With r2SCAN meta-GGA, we obtain for monoclinic strontium calcium niobium nitride (Sr2CaNbN3) [P2_1/m, monoclinic] a unit cell volume (Z = 2) of 269.1 Å³.

With r2SCAN meta-GGA, we obtain for hexagonal calcium gallium germanide (CaGaGe) [P6_3/mmc, hexagonal] a unit cell volume of 265.6 Å³ and a number of formula units Z of 4.

Calculations on SiS2 [P6222] with SevenNet-l3i5 (machine-learned potential) yield a unit cell volume (Z = 3) of 248.4 Å³ and a volume per atom of 27.60 Å³.

Calculations on trigonal lanthanum titanium tantalum oxide (LaTiTaO6) [P312, trigonal] with r2SCAN meta-GGA yield a unit cell volume of 121.8 Å³, a number of formula units Z of 1 and a volume per atom of 13.53 Å³.